Computed values

crystal; space group; theory; remark; result
InGa3Sb4; Pmm2; DFT (PBE); -; "unit cell volume 252.6 Å³; number of formula units Z 1"
SbAs2Se6; C2/c; r2SCAN+rVV10; -; volume of the conventional unit cell (Z = 4) 911.5 Å³
Ta2O5; I4/mmm; PET-MAD-S 1.6 (machine-learned potential); -; "conventional cell volume 261.9 Å³; number of formula units Z 2"
Sr3CoIrO6; C2/c; r2SCAN+U; -; "volume of the conventional unit cell 595.8 Å³; number of formula units Z 4"
Nb2MnPd; P4/mmm; PET-OMat-S (machine-learned potential); -; "conventional cell volume 62.65 Å³; number of atoms in the cell 4"
LaRu2PdGa4; R-3m; r2SCAN meta-GGA; -; "cell volume (hexagonal axes) 420.2 Å³; number of atoms in the cell 24"
cubic BaTiO3; Pm-3m; TPSS; -; "conventional cell volume 64.77 Å³; number of atoms in the cell 5"
Ti4NbN3; P6_3/mmc; r2SCAN meta-GGA; -; volume of the unit cell (16 atoms) 186.6 Å³
Ba2CuSbO6; P4/mmm; r2SCAN meta-GGA; -; "unit cell volume (10 atoms) 132.2 Å³; volume per atom 13.22 Å³"
CuZn7Ta16O48; C2/m; r2SCANh; -; "conventional cell volume 1640 Å³; number of atoms in the cell 144"
CaMo3S4; P-1; r2SCAN meta-GGA; -; "unit cell volume 324.6 Å³; number of formula units Z 2; volume per atom 20.29 Å³"
VAu7; I4/mmm; DFT (PBEsol); -; "unit cell volume (16 atoms) 266.7 Å³; volume per atom 16.67 Å³"
Cs2LiMn3Cl12; C2/m; r2SCAN+U+rVV10; -; "cell volume 979.6 Å³; number of formula units Z 2"
rhombohedral perovskite LaNiO3; -; DFT (PBEsol); -; "unit-cell volume (hexagonal axes) 329.0 Å³; number of formula units Z 6"
Al7Te10; R32; r2SCAN+rVV10; -; "cell volume V (hexagonal axes) 3279 Å³; number of formula units Z 6"
La2PdIn2; C2/m; r2SCAN+SOC; -; cell volume V (Z = 4) 580.4 Å³
Ta3WMo8; P1; r2SCAN meta-GGA; -; cell volume V (12 atoms) 194.0 Å³
WMoSTeSe2; Cm; HSE06+D3; -; cell volume V (24 atoms) 507.1 Å³
Al3BC3; P6_3cm; r2SCAN meta-GGA; -; unit cell volume (Z = 6) 479.2 Å³
orthorhombic Y2TiO5; Pnma; PBE0; -; "unit cell volume (Z = 4) 426.2 Å³; volume per atom 13.32 Å³"
ZrCdH3; Cmcm; SevenNet-l3i5 (machine-learned potential); -; cell volume V (Z = 4) 235.9 Å³
RhCu2Al3; P-3m1; r2SCAN+SOC; -; "unit-cell volume 78.24 Å³; number of formula units Z 1; volume per atom 13.04 Å³"
BaSnSiS4; P2_1/m; r2SCAN+rVV10; -; conventional cell volume (14 atoms) 349.7 Å³
PF3; Ama2; r2SCAN+D3(BJ); doubtful: two programs disagree under rev-vdW-DF2; "cell volume V 260.6 Å³; number of atoms in the cell 16; volume per atom 16.28 Å³"